Calculated properties

RbEu₂F₇ in Cmmm, No. 65 by r²SCAN → heat of formation -3.8 eV per atom
monolayer TiS3 on NbS2 by r2SCAN+rVV10 → Wad (unrelaxed) 0.311 J/m2, interface distance d 3.29 angstrom, work function Φ of the contact 6.24 eV, vacuum level change (sheet-covered minus bare surface) -0.596 eV
CaPt5As2 in Immm by r²SCAN → calculated electronic band gap Eg with SOC included 0.00 eV
Tl₄Y₃UTe₈ in R3̄m, No. 166 by r2SCAN+rVV10 → effective mass of conduction electrons within the a–b plane 0.56 m_0
ordered Sr₀.₄Ca₀.₆Si in Cmcm, No. 63 by r²SCAN → D_calc 2.86 g/cc, formation energy with respect to competing phases 11 meV per atom, cohesive energy 3.89 eV per atom, D(EF) 0.32 per eV per atom
YPt₂B in P6₂22, No. 180 by r²SCAN → elastic constant C11 258 GPa, elastic constant C12 134 GPa, elastic constant C13 132 GPa, elastic constant C33 231 GPa, elastic constant C44 49.1 GPa
Pd₄AuBi in C2/m, No. 12 by r²SCAN → DOS at the Fermi level 0.41 per eV per atom
AlN in P4₂/mnm, No. 136, (001) face, outermost layer AlN, subsurface AlN, from the bulk band edges by HSE06 → conduction band minimum below the vacuum level 1.4 eV [expt.: AlN (wurtzite, P63mc): surface electron affinity 1.9 eV (298 K)]